Calculated properties

We ran GGA-PBE on tetragonal intermetallic Ga₂Cu (P4/mmm) and found that its volume of the conventional unit cell (3 atoms) is 51.48 Å³.
When hexagonal intermetallic Ti₆HfAl (P6̄m2) is calculated with WC, the cell volume (8 atoms) is 137.7 Å³.
When Ti2W3Si4 (P21/c) is calculated with r2SCAN meta-GGA, the conventional cell volume is 264.2 Å³ and the number of atoms in the cell is 18.
We ran OFR2 on HfZn7 (Fm-3m) and found that its unit cell volume is 492.3 Å³ and its number of formula units Z is 4.